When CdSnF₆ in R-3 is calculated with DFT-r2SCAN, the hydrostatic pressure coefficient of the energy gap is 9.0 meV/GPa, the calculated dE_g/d ln V is -0.13 eV, the calculated dE_g^dir/d ln V is -0.11 eV and the bulk modulus B is 14.4 GPa.
When Li₂SO₄·H₂O in P2₁ is calculated with DFT-r2SCAN, the hydrostatic pressure coefficient of the energy gap is 152 meV/GPa, the calculated dE_g/d ln V is -4.61 eV, the calculated dE_g^dir/d ln V is -4.71 eV and the bulk modulus B is 30.2 GPa. Experiment gives it a bulk modulus of 25.4 GPa (single crystal, 298 K, Reuss value from measured single-crystal elastic constants).
When K₂RuBr₆ in C2/m is calculated with r2SCAN+rVV10, the hydrostatic pressure coefficient of the energy gap is -27.3 meV/GPa, the calculated dE_g/d ln V is 0.51 eV, the calculated dE_g^dir/d ln V is 0.48 eV, the d(log moment)/d(log volume) is 0.26 and the bulk modulus B is 18.7 GPa.
When Ru(Se₂O₅)(SeO₄) in Cc is calculated with DFT-r2SCAN, the hydrostatic pressure coefficient of the energy gap is 1.5 meV/GPa, the calculated dE_g/d ln V is -0.05 eV, the calculated dE_g^dir/d ln V is -0.06 eV, the d(log moment)/d(log volume) is 0.06 and the bulk modulus B is 35.6 GPa.
When TlCuTc2O8 in C2/m is calculated with DFT-r2SCAN, the hydrostatic pressure coefficient of the energy gap is -53.8 meV/GPa, the calculated dE_g/d ln V is 0.99 eV, the calculated dE_g^dir/d ln V is 0.99 eV and the bulk modulus B is 18.5 GPa.
When YMoO₃ in Pnma is calculated with r2SCAN+U, the hydrostatic pressure coefficient of the energy gap is -24.8 meV/GPa, the calculated dE_g/d ln V is 4.48 eV, the calculated dE_g^dir/d ln V is 4.48 eV, the d(log moment)/d(log volume) is 0.31 and the bulk modulus B is 181 GPa.
We ran r2SCAN+rVV10 on C₂H₄CdCl₂N₄ in P2₁/c and found that its hydrostatic pressure coefficient of the energy gap is 24.0 meV/GPa, its calculated dE_g/d ln V is -0.57 eV and its bulk modulus B is 23.7 GPa.
When MnIn2O5 in Pnma is calculated with r2SCAN+U, the hydrostatic pressure coefficient of the energy gap is 22.9 meV/GPa, the calculated dE_g/d ln V is -4.35 eV, the calculated dE_g^dir/d ln V is -4.35 eV, the d(log moment)/d(log volume) is 0.45 and the bulk modulus B is 190 GPa.